Computed values

Compound	Symmetry	Functional	Surface energy of the most stable facet and termination [J/m2]	Work function of the most stable termination of the lowest-energy surface [eV]
Fe5Ir	Cmmm, no. 65	DFT (r2SCAN)	2.46	4.92